tetragonal ordered CaIn0.5Ga1.5Al2 in No. 115 / DFT-r2SCAN / cell volume V (10 atoms) 210.6 Å³ / volume per atom 21.06 Å³
monoclinic Cu1 In1 O1 S1 in No. 12 / DFT-HSE06 / unit cell volume 281.1 Å³ / number of atoms in the cell 16
NbSn2 in I4/mcm / DFT-PBEsol / cell volume V 262.2 Å³ / number of formula units Z 4
Ta3Ru3Ga2 in R3m / DFT-PBEsol / unit-cell volume (hexagonal axes) 361.0 Å³ / number of atoms in the cell 24 / volume per atom 15.04 Å³
tetragonal C1 S3 Sc4 in No. 139 / DFT-PBEsol / cell volume 256.5 Å³ / number of formula units Z 2
Ti3NbNi2 in Fmm2 / DFT-r2SCAN / unit cell volume (Z = 4) 355.9 Å³ / volume per atom 14.83 Å³
Ti6Co2Pt in Immm / DFT-r2SCAN / volume of the unit cell (36 atoms) 549.7 Å³
trigonal C1 Nb1 Ta1 in No. 156 / MACE-MPA-0 (machine-learned potential) / unit cell volume 41.70 Å³ / number of atoms in the cell 3 / volume per atom 13.90 Å³
hexagonal Na3MoCl6 (sodium hexachloromolybdate(III)) in No. 193 / r²SCAN+rVV10 / volume of the conventional unit cell (20 atoms) 531.2 Å³
orthorhombic Fe1 K2 Li3 S4 in No. 21 / DFT-r2SCAN / volume of the conventional unit cell 418.4 Å³ / number of atoms in the cell 20
rhombohedral Mo2 N3 V1 in No. 155 / PET-MAD-S 1.6 (machine-learned potential) / unit cell volume (hexagonal axes) 172.7 Å³ / number of formula units Z 3
hexagonal Ba2 Br3 I3 Pb1 in No. 174 / DFT-r2SCAN / unit cell volume (Z = 1) 324.2 Å³ / volume per atom 36.03 Å³
tetragonal Co1 Ge1 Mg1 in No. 129 / DFT-r2SCAN / volume of the conventional unit cell (Z = 2) 90.92 Å³
Y3PdPt2InSn2 in Amm2 / DFT-r2SCAN / unit cell volume (Z = 2) 388.6 Å³
orthorhombic TaON (tantalum oxide nitride) in No. 29 / r²SCAN+rVV10 / unit cell volume (Z = 4) 124.0 Å³
cubic Ag1 Ge1 Ni2 in No. 225 / DFT-PBEsol / unit cell volume 203.4 Å³ / number of formula units Z 4 / volume per atom 12.71 Å³